Calculated properties

M06-SX gives monoclinic Zn2SnSe3S (Cm, no. 8) a conventional cell volume (14 atoms) of 345.1 Å³.

r2SCAN meta-GGA gives tetragonal VMn4B3 (I4/mcm, no. 140) a unit-cell volume (32 atoms) of 300.5 Å³.

r2SCAN+rVV10 predicts that tetragonal HfVTe (P4/nmm, no. 129) has a volume of the unit cell of 133.0 Å³, a number of atoms in the cell of 6 and a volume per atom of 22.17 Å³.

DFT-LDA gives orthorhombic MgCu2ZnO4 (Pmmm, no. 47) a unit-cell volume (8 atoms) of 72.98 Å³.

GFN1-xTB (tight binding) gives trigonal ordered Si0.5Sn0.5 (P3m1, no. 156) a unit cell volume (6 atoms) of 163.5 Å³.

DFT (PBE) predicts that orthorhombic Fe4Pt2NiPdB4 (Amm2, no. 38) has a conventional cell volume (24 atoms) of 250.3 Å³.

r2SCAN meta-GGA predicts that rhombohedral CaRhIr2Al4 (R-3m, no. 166) has a unit-cell volume (hexagonal axes, 24 atoms) of 401.0 Å³ and a volume per atom of 16.71 Å³.

MACE-MPA-0 (machine-learned potential) predicts that MnP-type NiGe has a unit-cell volume of 109.7 Å³ and a number of atoms in the cell of 8.

r2SCAN meta-GGA gives orthorhombic Na2MoO4 (Cmcm, no. 63) a volume of the unit cell of 416.1 Å³ and a number of formula units Z of 4.

HSE06 hybrid DFT predicts that rhombohedral Sc4PtNi2Al (R-3m, no. 166) has a cell volume V (hexagonal axes) of 415.6 Å³, a number of formula units Z of 3 and a volume per atom of 17.32 Å³.

DFT (PBE) gives SnSiC2 (R3m) a unit-cell volume (hexagonal axes) of 160.3 Å³ and a number of formula units Z of 3.

HSE06 hybrid DFT predicts that cubic ScTiMo4 (F-43m, no. 216) has a conventional cell volume of 412.6 Å³, a number of formula units Z of 4 and a volume per atom of 17.19 Å³.

DFT (PBEsol) predicts that cubic Ba2PoMnO6 (Fm-3m, no. 225) (remark: not the ground state) has a cell volume (40 atoms) of 555.9 Å³.

r2SCAN+rVV10 gives tetragonal RbPbBr2Cl (I4/mcm, no. 140) a volume of the unit cell (20 atoms) of 741.8 Å³ and a volume per atom of 37.09 Å³.

r2SCAN meta-GGA gives akimotoite (MgSiO3) (R-3, no. 148) a volume of the conventional unit cell (hexagonal axes) of 262.8 Å³ and a number of formula units Z of 6.

HSE06 hybrid DFT predicts that monoclinic Sc2InAlN4 (Pm, no. 6) has a unit cell volume of 107.4 Å³ and a number of formula units Z of 1.

PET-OMAD-S (machine-learned potential) predicts that AuCu3-type YIn3 (Pm-3m) has a cell volume V of 95.01 Å³ and a number of atoms in the cell of 4.

HSE06+D3 gives antifluorite-type Rb2O a unit cell volume (Z = 4) of 288.2 Å³ and a volume per atom of 24.02 Å³.

PBE+D3 gives Ga (Fm-3m) a unit cell volume of 74.03 Å³ and a number of atoms in the cell of 4.

PET-OMat-S (machine-learned potential) predicts that hexagonal La6CuAuAl6Si4 (P-62m, no. 189) has a unit-cell volume (18 atoms) of 402.6 Å³ and a volume per atom of 22.37 Å³.

r2SCAN+rVV10 predicts that orthorhombic Sc5Co2In4 (Pbam, no. 55) has a cell volume (22 atoms) of 425.2 Å³.

HSE12s predicts that cubic Sr3SnS (Pm-3m, no. 221) has a unit cell volume (Z = 1) of 179.4 Å³ and a volume per atom of 35.88 Å³.

DFT (PBEsol) gives tetragonal Cs3WO8 (I-42m, no. 121) a unit cell volume of 445.8 Å³ and a number of formula units Z of 2.

HSE06 hybrid DFT predicts that orthorhombic ordered In1.5Al0.5P (Ibam, no. 72) has a cell volume (24 atoms) of 566.6 Å³.

r2SCAN meta-GGA predicts that cubic ScMoV4 (F-43m, no. 216) has a conventional cell volume (24 atoms) of 362.4 Å³.

r2SCAN+rVV10 gives orthorhombic MgS2Br4 (P21212, no. 18) a cell volume V (14 atoms) of 431.5 Å³ and a volume per atom of 30.82 Å³.

PET-OMAD-S (machine-learned potential) gives HfSiC2 (P63mc) a unit cell volume of 104.4 Å³ and a number of atoms in the cell of 8.

r2SCAN+rVV10 predicts that orthorhombic TiAsTe (Immm, no. 71) has a unit cell volume (Z = 4) of 240.5 Å³.

r2SCAN meta-GGA gives trigonal CoAg3C6P6 (P-31m, no. 162) a unit cell volume of 358.1 Å³ and a number of atoms in the cell of 16.

r2SCAN+rVV10 gives FrNbS4 (C2/c) a unit cell volume (24 atoms) of 807.6 Å³.

r2SCANh predicts that CdGa25P25S (R3) has a cell volume V (hexagonal axes) of 3173 Å³ and a number of atoms in the cell of 156.

PBE+D3(BJ) gives 1T-SnSe2 a unit cell volume (Z = 1) of 76.72 Å³.